Calculated properties

ordered Sr0.75Ca0.25Se2 (P2, monoclinic), +0.8% uniaxial strain along [001] by HSE => calculated VBM–CBM gap 1.45 eV
LaFe2Ga (P63/mmc, hexagonal) by PET-OMat-S (machine-learned potential) => volume per atom 19.3 A^3/atom
Zn4O(AsO4)2 (P21/c, monoclinic) by r²SCAN => hull distance 0.0 meV/atom, cohesive energy per atom 4.02 eV per atom, density ρ 5.15 g/cc
FeAl3(111) slab (P42/mnm, tetragonal), 2 Al termination above Fe, from the bulk band edges by r²SCAN => surface ionisation energy 4.50 eV